Computed values

Formula & Space group & System & Method & Remark & Result \\
\hline
ordered In$_{0.75}$Ga$_{0.25}$As$_{0.5}$Sb$_{0.5}$ & Amm2, no. 38 & -2% (010) biaxial strain & DFT (r2SCAN) & - & energy relative to the unstrained cell 8.027 meV/atom; mean in-plane stress, positive in tension -2.124 GPa \\
orthorhombic SiS2 & Ibam & +1.5% uniaxial strain along [100] & DFT (LDA) & doubtful: it relaxed to a cell whose proportions differ from the given one's by over 8% & energy relative to the unstrained cell 0.059 meV/atom; uniaxial stress, positive in tension 0.076 GPa \\
PbSnSSe & R3m, no. 160 & uniaxial [1$\bar{1}$00] strain of -0.8% & CHGNet 0.3.0 (machine-learned potential) & - & energy relative to the unstrained cell 0.059 meV/atom; uniaxial stress, positive in tension -0.078 GPa \\
CdZnGeSe$_4$ & I$\bar{4}$, no. 82 & uniaxial [100] strain of -1.2% & PET-MAD-S 1.6+D3(BJ) (machine-learned potential) & - & energy relative to the unstrained cell 0.227 meV/atom; uniaxial stress, positive in tension -0.295 GPa \\
zincblende cadmium sulfide & F$\bar{4}$3m, no. 216 & uniaxial [001] strain of +2% & DFT (LDA) & - & energy relative to the unstrained cell 0.917 meV/atom; uniaxial stress, positive in tension 0.620 GPa \\
ordered Sn$_{0.125}$Si$_{0.875}$ & I$\bar{4}$2m, no. 121 & -1% (001) biaxial strain & MACE-MPA-0 (machine-learned potential) & - & energy relative to the unstrained cell 1.660 meV/atom; mean in-plane stress, positive in tension -1.192 GPa \\
ordered Ga$_{2.5}$Al$_{0.5}$NP$_2$ & P3m1, no. 156 & -1.6% (11$\bar{2}$0) biaxial strain & PET-OMat-S+D3(BJ) (machine-learned potential) & - & energy relative to the unstrained cell 5.772 meV/atom; mean in-plane stress, positive in tension -3.425 GPa \\
silver cadmium iodide (Ag$_2$CdI$_4$) & I$\bar{4}$2m, no. 121 & +2.4% (100) biaxial strain & r2SCAN+D4 & - & energy relative to the unstrained cell 1.845 meV/atom; mean in-plane stress, positive in tension 0.312 GPa \\